r2SCAN meta-GGA predicts that Co6Sn5Al [Cmmm] (on the lattice of Co6Ga5Al) has a density of states within about 0.4 eV of the Fermi level of 0.748 states/eV per atom.
r2SCAN meta-GGA predicts that TaNbW2Mo8 [P-1] (+2.4% biaxial strain in the (100) plane) has a density of states within about 0.4 eV of the Fermi level of 0.477 states/eV per atom and a mean in-plane stress, positive in tension of 9.527 GPa.
LDA (VWN) gives YAu3 [#59] a density of states within about 0.4 eV of the Fermi level of 0.364 states/eV per atom.
HSEsol gives a substitutional Au impurity at the Ir site in HfIrAl2 [#63] (1 out of 8) a density of states within about 0.4 eV of the Fermi level of 0.281 states/eV per atom.
r²SCAN+rVV10 predicts that CoGe4 [#152] has a density of states within about 0.4 eV of the Fermi level of 0.221 states/eV per atom.
AM05 gives CoIn2 [#70] (+1.5% uniaxial strain parallel to [001]) a density of states within about 0.4 eV of the Fermi level of 0.959 states/eV per atom.
DFT-LDA predicts that a neutral Nb vacancy (site 3 of 3) in ZrNb3C3 [#160] (periodic cell with 28 atoms) has a density of states within about 0.4 eV of the Fermi level of 0.530 states/eV per atom.
rev-vdW-DF2 gives CuCo2Te4 [#141] a density of states within about 0.4 eV of the Fermi level of 0.444 states/eV per atom.
r²SCAN-L gives Pt2Ga2Al [#164] a density of states within about 0.4 eV of the Fermi level of 0.200 states/eV per atom.
DFT-LDA gives Sc15RuN16 [#229] a density of states within about 0.4 eV of the Fermi level of 0.226 states/eV per atom.
r2SCAN meta-GGA gives CoRhNi10 [I4/mmm] (+2.25% shear strain between [001] and [110]) a density of states within about 0.4 eV of the Fermi level of 1.067 states/eV per atom, a spin polarisation near the Fermi level of -74.00 %, a largest spin moment on one atom of 2.117 μB, an energy relative to the unstrained cell of 2.543 meV/atom and a shear stress of 3.295 GPa.
GGA-PBEsol predicts that a neutral Zr vacancy (site 1 of 2) in ordered Zr0.6Ti0.4N [#139] (periodic cell with 50 atoms) has a density of states within about 0.4 eV of the Fermi level of 0.356 states/eV per atom.
r²SCAN+rVV10 gives ScMnPt2 [P4/mmm] a density of states within about 0.4 eV of the Fermi level of 0.326 states/eV per atom, a spin polarisation near the Fermi level of -62.16 % and a largest spin moment on one atom of 3.997 μB.
HISS gives Ti5NbAl6 [#71] a density of states within about 0.4 eV of the Fermi level of 0.461 states/eV per atom.
HSE06 hybrid DFT predicts that a substitutional Ag impurity at the Pd site (site 2 of 3) in Mg2Pd3Sn2 [#160] (1 out of 12) has a density of states within about 0.4 eV of the Fermi level of 0.321 states/eV per atom.
HSE06 hybrid DFT predicts that Ca2Rh3PtSn4 [#115] has a density of states within about 0.4 eV of the Fermi level of 0.447 states/eV per atom.